Computed values

We ran r²SCAN on Ag6Ga5Al (space group C2/m) and found that its d_NN(Ag–Al) is 2.76 Å and its d_NN(Ag–Ga) is 2.77 Å.
We ran r²SCAN on a-Si0.59B0.41OxNy (N/(N+O) = 0.21) (remark: a learned potential made the glass) and found that its static dielectric constant is 4.323.
When Mg3ZnS3Se (space group P3m1) is calculated with GGA-PBEsol, the lowest optical-branch frequency at the BZ center (negative for an imaginary mode) is 45.04 cm⁻¹.
When a (012) slab of ZnAlON (space group Pmc21) is calculated with r²SCAN (remark: may be polar), the specific surface energy is 1.91 J m-2.
When cubic BaF2 (space group Fm-3m) is calculated with r²SCAN, the root-mean-square displacement of Ba along one axis at 298 K is 0.091 Å and the root-mean-square displacement of F along one axis at 298 K is 0.114 Å.
We ran GGA-PBEsol on Sc6Se2S (space group P21/c) and found that its 300 K nanowire resistivity for a square cross section 8 nm on a side is 159.3 uOhm cm.
We ran r2SCAN+SOC on holes in BaGaF5 (space group P212121) (remark: The holes are so heavy that they may hop rather than move in bands, which the calculation assumes) and found that its thermopower at 900 K for a doping level of 1e+18 cm⁻³ is 914 uV/K, its thermopower at 900 K for a doping level of 1e+19 cm⁻³ is 716 uV/K, its thermopower at 900 K for a doping level of 1e+20 cm⁻³ is 517 uV/K and its thermopower at 900 K for a doping level of 1e+21 cm⁻³ is 319 uV/K.
When AgSn3 (space group R-3m) is calculated with GGA-PBEsol, the lowest optical-branch frequency at the BZ center (negative for an imaginary mode) is 77.69 cm⁻¹.